Crystal	Symmetry	Method	Electronic DOS at the Fermi energy [per eV per atom]
intermetallic Zr3Pt4	R-3	r2SCAN meta-GGA	0.49
dysprosium cobalt telluride Dy6CoTe2	P-62m	r2SCAN+rVV10	0.80
intermetallic Sc8RhCu2	C2/m	r2SCAN meta-GGA	0.43
ScAg4In	P6/mmm	r2SCAN meta-GGA	0.54
tungsten chromium phosphide WCrP	Pnma	r2SCAN meta-GGA	0.56
Ce5ON4	Immm	r2SCAN meta-GGA	0.65
intermetallic SrCeZn4	Imm2	r2SCAN meta-GGA	0.79
yttrium scandium indium nitride Y2ScInN	P4/mmm	r2SCAN meta-GGA	0.46
C15 CuBe2	-	r2SCAN meta-GGA	0.14
LaRu2RhGa4	R-3m	r2SCAN meta-GGA	0.69
ZrAgB	R3m	r2SCAN meta-GGA	0.37
silver bismuth tin selenide Ag2BiSnSe4	R3m	r2SCAN meta-GGA	0.44